First-principles data

With HSE06 hybrid DFT, we obtain for tetragonal GeIn2O (I-42d) (remark: doubtful: the average over energy may be far from the value at the Fermi level itself, and can even change the other way) an electronic DOS in a window of about ±0.2 eV centered on the Fermi energy of 0.073 states/eV per atom.